compound  space group  case  functional  result
BaSr2As4  Fdd2  valence-band holes  HSE06 + SOC  Seebeck coefficient α for a doping density of 1e+18/cm³ at 600 K 710 μV/K; Seebeck coefficient α for a doping density of 1e+19/cm³ at 600 K 511 μV/K; Seebeck coefficient α for a doping density of 1e+20/cm³ at 600 K 314 μV/K; Seebeck coefficient α for a doping density of 1e+21/cm³ at 600 K 127 μV/K
Mn2F7  P-1  -  r²SCAN+U+rVV10  formation energy relative to the convex hull 91 meV/atom; crystallographic density Dx 3.40 g/cm^3
Fr3CmSb2O6  P-3m1  -  r2SCAN meta-GGA  shortest Sb–O bond length 1.95 Å; minimum Cm–O interatomic distance 2.38 Å; shortest Fr–O bond length 3.20 Å
Rb2CoF4  I4/mmm  ISPIN = 1  AM05  electronic density of states near the Fermi level (within about 0.4 eV) 0.919 states/eV per atom